1. Ag5NaBr8 [I-4, #82]: HSE06 hybrid DFT calculated band gap 0.00 eV